Computed values

## rock-salt LaSe
optB86b-vdW results
volume of the conventional unit cell (Z = 4): 223.1 Å³

## C28H28N2Ni2O14 (space group P-1)
r2SCAN+rVV10 results
volume of the conventional unit cell (Z = 1): 667.5 Å³

## SnZnCdO₄ (space group Pmma)
PBEsol results
volume of the conventional unit cell: 180.4 Å³
number of formula units Z: 2

## Cs2Ni2As2O7 (space group Imm2)
PBE+U results
volume of the conventional unit cell (Z = 2): 527.8 Å³

## PtTiSi (space group P-62m)
r2SCAN results
volume of the conventional unit cell: 133.5 Å³
number of atoms in the cell: 9

## SnH₂ (space group Fm-3m)
PBE results
volume of the conventional unit cell (12 atoms): 156.1 Å³

## LiMoTiZr (space group F-43m)
r2SCAN+D3(BJ)-ATM results
volume of the conventional unit cell (16 atoms): 268.1 Å³

## wurtzite GaSb (space group P6₃mc)
PET-OMat-S (machine-learned potential) results
volume of the conventional unit cell: 120.2 Å³
number of formula units Z: 2

## 4H-ZnS (space group P6₃mc)
r2SCAN+D3(BJ) results
volume of the conventional unit cell (Z = 4): 154.2 Å³

## NiW (space group R-3m)
PET-OMat-S (machine-learned potential) results
volume of the conventional unit cell (hexagonal axes): 82.93 Å³
number of atoms in the cell: 6

## Cu₃Co (space group Pmmm)
SevenNet-l3i5 (machine-learned potential) results
volume of the conventional unit cell (Z = 1): 46.39 Å³

## Zn₄Be₄S₇Se (space group P3m1)
LDA results
volume of the conventional unit cell (16 atoms): 265.6 Å³

## ZnSr₂AsP (space group Cmc2₁)
r2SCAN+rVV10 results
volume of the conventional unit cell (20 atoms): 517.6 Å³
volume per atom: 25.88 Å³

## Pb₄SSeTe₂ (space group C2/m)
PET-OMAD-S (machine-learned potential) results
volume of the conventional unit cell: 481.9 Å³
number of formula units Z: 2

## Cu₂PSe₃ (space group Imm2)
r2SCAN results
volume of the conventional unit cell: 246.6 Å³
number of atoms in the cell: 12
volume per atom: 20.55 Å³

## HfSiO₄ (space group Cmmm)
PBE results
volume of the conventional unit cell (Z = 2): 125.9 Å³

## VNb₂HfC₄ (space group P4/mmm)
r2SCAN results
volume of the conventional unit cell: 88.36 Å³
number of formula units Z: 1
volume per atom: 11.04 Å³

## RuScY (space group P-62m)
r2SCAN results
volume of the conventional unit cell: 193.2 Å³
number of atoms in the cell: 9

## Mo₃AlO₈ (space group P-1)
r2SCAN results
volume of the conventional unit cell: 252.0 Å³
number of atoms in the cell: 24

## Cd₆TeSe₅ (space group P1)
PBEsol results
volume of the conventional unit cell: 309.0 Å³
number of atoms in the cell: 12

## ilmenite-type ZnSnO3 (space group R-3)
optB86b-vdW results
volume of the conventional unit cell (hexagonal axes, 30 atoms): 347.7 Å³

## Tb₄Sb₃ (space group I-43d)
r2SCAN results
volume of the conventional unit cell: 782.3 Å³
number of formula units Z: 4
volume per atom: 27.94 Å³

## ScSrO₃ (space group Pm-3m)
MACE-MPA-0 (machine-learned potential) results
volume of the conventional unit cell (Z = 1): 70.23 Å³
volume per atom: 14.05 Å³

## WMoS₂Se₂ (space group P2/m)
PET-OMat-S+D3(BJ) (machine-learned potential) results
volume of the conventional unit cell: 224.3 Å³
number of formula units Z: 2
volume per atom: 18.69 Å³

## OsCsO₄ (space group I4₁/a)
r2SCAN results
volume of the conventional unit cell (24 atoms): 518.4 Å³

## In₂CuAuTe₄ (space group I-42m)
HSE06 results
volume of the conventional unit cell (16 atoms): 508.6 Å³

## CuCa₁₅S₁₆ (space group I4/mmm)
r2SCAN results
volume of the conventional unit cell (64 atoms): 1452 Å³

## Ag₃Ni₂Y₃ (space group P-62m)
MACE-MPA-0 (machine-learned potential) results
volume of the conventional unit cell (Z = 1): 166.6 Å³
volume per atom: 20.83 Å³

## MgCu₂O₄ (space group Fd-3m)
r2SCAN results
volume of the conventional unit cell (Z = 8): 570.6 Å³

## Ga₄Au₃RhSr₂ (space group P-4m2)
r2SCAN results
volume of the conventional unit cell (10 atoms): 206.3 Å³

## GaRh₃MnSi (space group P3m1)
r2SCAN results
volume of the conventional unit cell (Z = 1): 79.98 Å³

## In₂Fe₃ (space group R-3m)
r2SCAN results
volume of the conventional unit cell (hexagonal axes, 30 atoms): 489.6 Å³
volume per atom: 16.32 Å³